Calculated properties

## La₂MnFeO₆ [P1̄], transition: Curie
r2SCAN+U linear response results
mean-field Curie temperature by linear response: 462 K
Curie-Weiss temperature by linear response: -191 K
magnon bandwidth by linear response: 82 meV
spin-wave stiffness by linear response: 246 meV Å²

## L10 NiPd, transition: Curie
PBE linear response, mean field results
mean-field Curie temperature by linear response: 493 K

## MnCr₂O₆ [P4₂/mnm], transition: Curie
r2SCAN linear response, mean field results
mean-field Curie temperature by linear response: 651 K